DFT results

compound  space group  theory  result
Ir2Zn3Ga  C2/c  r2SCAN meta-GGA  imaginary part of the interband dielectric function at 3 eV 8.0; imaginary part of the interband dielectric function at 5 eV 10
C10H8Br4Cu2S8  P21/c  r2SCAN+rVV10  imaginary part of the interband dielectric function at 0.5 eV 8.6; imaginary part of the interband dielectric function at 0.75 eV 2.0; imaginary part of the interband dielectric function at 1 eV 0.67; imaginary part of the interband dielectric function at 1.25 eV 1.2; imaginary part of the interband dielectric function at 1.5 eV 2.0; imaginary part of the interband dielectric function at 2 eV 0.40
Hf3Se4  C2/m  r2SCAN meta-GGA  imaginary part of the interband dielectric function at 3 eV 5.6; imaginary part of the interband dielectric function at 5 eV 7.7
Sc10Ge6C  P-31m  r2SCAN meta-GGA  imaginary part of the interband dielectric function at 3 eV 13; imaginary part of the interband dielectric function at 5 eV 10
Ca2Pd5Sb2  P4/mmm  r2SCAN meta-GGA  imaginary part of the interband dielectric function at 0.5 eV 26; imaginary part of the interband dielectric function at 0.75 eV 25; imaginary part of the interband dielectric function at 1 eV 26; imaginary part of the interband dielectric function at 1.25 eV 25; imaginary part of the interband dielectric function at 1.5 eV 14; imaginary part of the interband dielectric function at 2 eV 15
Au5Al2  C2/c  r2SCAN meta-GGA  imaginary part of the interband dielectric function at 3 eV 8.1; imaginary part of the interband dielectric function at 5 eV 4.6
YbAg2  I4/mmm  r2SCAN meta-GGA  imaginary part of the interband dielectric function at 3 eV 6.2; imaginary part of the interband dielectric function at 5 eV 5.8
SrIrInSn  R3m  r2SCAN meta-GGA  imaginary part of the interband dielectric function at 3 eV 5.9; imaginary part of the interband dielectric function at 5 eV 5.3